Calculated properties

- ZrGe3O8 (space group Cm): rigid-ion Morse (force field) unit cell volume (24 atoms) 272.7 Å³
- MgMnVO4 (space group Cmcm): PBE+U unit cell volume 338.0 Å³, number of atoms in the cell 28, volume per atom 12.07 Å³